Simulation summary

With PBEsol+DMFT, we obtain for Nb2GaC (niobium gallium carbide) in R-3m, #166 (at the lattice parameters of V2GaC) an electronic specific heat coefficient C_el/T of 3.528 mJ/(mol K²).
Calculations on SrMn2N3 in Cmcm, #63 with PBEsol+DMFT yield an electronic specific heat coefficient C_el/T of 13.950 mJ/(mol K²).
With PBEsol+DMFT, we obtain for the SrCoGe2(11-20) surface in R-3m, #166 (t_film = 4.0 Å) an electronic specific heat coefficient C_el/T of 16.872 mJ/(mol K²).
With PBEsol+DMFT, we obtain for Co2Ni3 in R-3m, #166 an electronic specific heat coefficient C_el/T of 87.45 mJ/(mol K²).
With DFT-r2SCAN, we obtain for Nb2PtCu in P4/mmm, #123 an E above hull of 77 meV per atom, a crystal binding energy relative to isolated atoms of 5.94 eV/atom, a D(E_F) of 0.68 per eV per atom, a bare Sommerfeld coefficient of 6.40 mJ/(mol K²), a calculated density of 11.87 g/cc and a formation energy with SOC of -0.332 eV/atom.
Calculations on the (100) surface of CaRuAsF in P4/nmm (6.0 Å film) with PBEsol+DMFT yield an electronic specific heat coefficient C_el/T of 4.924 mJ/(mol K²).
With r²SCAN+rVV10, we obtain for Cd2Sn2SbAs3 in C2 an E above hull of 11 meV per atom, a crystal binding energy relative to isolated atoms of 2.83 eV/atom, a D(E_F) of 0.002 per eV per atom, a bare Sommerfeld coefficient of 0.040 mJ/(mol K²), a calculated density of 5.69 g/cc and a formation energy with SOC of -0.137 eV/atom.
With DFT-r2SCAN, we obtain for HfRhAl5 in P4/mmm, #123 an E above hull of 13 meV per atom, a crystal binding energy relative to isolated atoms of 4.88 eV/atom, a D(E_F) of 0.29 per eV per atom, a bare Sommerfeld coefficient of 4.83 mJ/(mol K²), a calculated density of 5.93 g/cc and a formation energy with SOC of -0.623 eV/atom.
With DFT-r2SCAN, we obtain for BaGa3Al4 in P4/mmm, #123 an E above hull of 32 meV per atom, a crystal binding energy relative to isolated atoms of 3.38 eV/atom, a D(E_F) of 0.18 per eV per atom, a bare Sommerfeld coefficient of 3.36 mJ/(mol K²) and a calculated density of 4.49 g/cc.
With DFT-r2SCAN, we obtain for β-Y5Mg24 a C_V at 50 K of 188 J/(mol K), a C_V at 100 K of 455 J/(mol K), a C_V at 200 K of 635 J/(mol K), a C_V at 298 K of 682 J/(mol K), a C_V at 600 K of 713 J/(mol K) and a C_V at 1000 K of 719 J/(mol K).
With DFT-r2SCAN, we obtain for Mg3In in I4/mmm, #139 an E above hull of 15 meV per atom, a crystal binding energy relative to isolated atoms of 1.98 eV/atom, a D(E_F) of 0.37 per eV per atom, a bare Sommerfeld coefficient of 3.48 mJ/(mol K²) and a calculated density of 3.48 g/cc.
Calculations on Ti4N in Pm-3m, #221 with DFT-r2SCAN yield an E above hull of 58 meV per atom, a crystal binding energy relative to isolated atoms of 5.52 eV/atom, a D(E_F) of 0.64 per eV per atom, a bare Sommerfeld coefficient of 7.55 mJ/(mol K²) and a calculated density of 4.75 g/cc.
Calculations on La3Ir2Sn7 in Cmmm, #65 with DFT-r2SCAN yield an E above hull of 21 meV per atom, a crystal binding energy relative to isolated atoms of 4.78 eV/atom, a D(E_F) of 0.48 per eV per atom, a bare Sommerfeld coefficient of 13.6 mJ/(mol K²), a calculated density of 8.76 g/cc and a formation energy with SOC of -0.704 eV/atom.
Calculations on MgTaO in Cm with PET-MAD, harmonic, at constant volume, on a structure that the potential relaxed and DFT didn't yield a harmonic phonon heat capacity at 298 K calculated with a machine-learned potential of 60.9 J/(mol K).
Calculations on AgAuNb2S4 in P-3m1 with DFT-r2SCAN yield an E above hull of 0.0 meV per atom, a crystal binding energy relative to isolated atoms of 4.82 eV/atom, a D(E_F) of 0.06 per eV per atom, a bare Sommerfeld coefficient of 1.20 mJ/(mol K²), a calculated density of 6.78 g/cc and a formation energy with SOC of -0.945 eV/atom.
With DFT-r2SCAN, we obtain for Sc5Mg24 in I-43m, #217 an E above hull of 11 meV per atom, a crystal binding energy relative to isolated atoms of 2.12 eV/atom, a D(E_F) of 0.60 per eV per atom, a bare Sommerfeld coefficient of 41.2 mJ/(mol K²) and a calculated density of 2.02 g/cc.